DFT results

[DFT (r2SCAN)] Fe₅Co₄Al [P4/mmm]: largest atomic magnetic moment = 3.02 μB, magnetic polarization J = 2.03 T, absolute value of the spin polarization at EF = 7 %, energetic preference for ferromagnetism over the lowest-lying alternative ordering = 5 meV per magnetic atom
[DFT (r2SCAN)] Co₆RhPd [Fm-3m]: largest atomic magnetic moment = 2.11 μB, magnetic polarization J = 1.60 T, absolute value of the spin polarization at EF = 55 %, energetic preference for ferromagnetism over the lowest-lying alternative ordering = 165 meV per magnetic atom
[r²SCAN+U+rVV10] Cs₃MnCl₆ [I4/mmm]: largest atomic magnetic moment = 3.74 μB, magnetic polarization J = 0.00 T, energetic preference for ferromagnetism over the lowest-lying alternative ordering = -5 meV per magnetic atom
[DFT (r2SCAN)] ZnU₂O₆ [P321]: largest atomic magnetic moment = 0.92 μB, magnetic polarization J = 0.00 T, energetic preference for ferromagnetism over the lowest-lying alternative ordering = -6 meV per magnetic atom
[DFT-PBEsol] LiMnC [P4/nmm] (remark: the magnetic order is undecided): largest atomic magnetic moment = 0.73 μB, magnetic polarization J = 0.30 T, absolute value of the spin polarization at EF = 29 %, energetic preference for ferromagnetism over the lowest-lying alternative ordering = 0.0 meV per magnetic atom
[DFT (r2SCAN)] Pr₅NiPb₃ [P6₃/mcm] (remark: 4f moments left out; the magnetic order is undecided): largest atomic magnetic moment = 0.07 μB, magnetic polarization J = 0.03 T, absolute value of the spin polarization at EF = 31 %, energetic preference for ferromagnetism over the lowest-lying alternative ordering = 1 meV per magnetic atom
[DFT (r2SCAN)] Mn₃Rh₃Si₂B [P-62m]: largest atomic magnetic moment = 3.64 μB, magnetic polarization J = 1.30 T, absolute value of the spin polarization at EF = 31 %, energetic preference for ferromagnetism over the lowest-lying alternative ordering = 83 meV per magnetic atom
[DFT (r2SCAN)] Ti₆Ni₇ [I4/mmm]: largest atomic magnetic moment = 0.56 μB, magnetic polarization J = 0.00 T, absolute value of the spin polarization at EF = 0.00 %, energetic preference for ferromagnetism over the lowest-lying alternative ordering = -15 meV per magnetic atom
[r²SCAN+U] MgMnB₂O₅ [P-1]: largest atomic magnetic moment = 4.14 μB, magnetic polarization J = 0.00 T, energetic preference for ferromagnetism over the lowest-lying alternative ordering = -14 meV per magnetic atom
[DFT (r2SCAN)] Mn₂ZnN [Cmcm]: largest atomic magnetic moment = 3.05 μB, magnetic polarization J = 0.00 T, absolute value of the spin polarization at EF = 0.00 %, energetic preference for ferromagnetism over the lowest-lying alternative ordering = -248 meV per magnetic atom
[r²SCAN+U] VOF [Pnma]: largest atomic magnetic moment = 1.52 μB, magnetic polarization J = 0.65 T, energetic preference for ferromagnetism over the lowest-lying alternative ordering = 3 meV per magnetic atom
[DFT (r2SCAN)] TiNiGa [P-62m] (remark: the magnetic order is undecided): largest atomic magnetic moment = 0.20 μB, magnetic polarization J = 0.10 T, absolute value of the spin polarization at EF = 55 %, energetic preference for ferromagnetism over the lowest-lying alternative ordering = 2 meV per magnetic atom
[DFT (r2SCAN)] Mo₅Mn [P4/mmm]: largest atomic magnetic moment = 3.12 μB, magnetic polarization J = 0.25 T, absolute value of the spin polarization at EF = 18 %, energetic preference for ferromagnetism over the lowest-lying alternative ordering = 54 meV per magnetic atom
[DFT (r2SCAN)] Fe₈Co₂Cu [C2/m]: largest atomic magnetic moment = 2.89 μB, magnetic polarization J = 2.31 T, absolute value of the spin polarization at EF = 49 %, energetic preference for ferromagnetism over the lowest-lying alternative ordering = 88 meV per magnetic atom
[DFT (r2SCAN)] pyrochlore Ca₂Ir₂O₇: largest atomic magnetic moment = 0.19 μB, magnetic polarization J = 0.08 T, absolute value of the spin polarization at EF = 51 %, energetic preference for ferromagnetism over the lowest-lying alternative ordering = 4 meV per magnetic atom
[DFT (r2SCAN)] Fe₈Co₂Al₉Si [P4/m]: largest atomic magnetic moment = 2.01 μB, magnetic polarization J = 0.00 T, absolute value of the spin polarization at EF = 0.00 %